Simulation summary

Within r²SCAN, Pt2PdAsTe in P2_1/m, #11 is found to have a volumetric mass density of 12.01 g/cm³, an average nearest-neighbor distance of 2.455 angstrom, a unit-cell parameter a of 6.441 angstrom, a cell length b of 3.814 angstrom, a c-axis length of 7.873 angstrom and a β (conventional cell) of 90.66 °.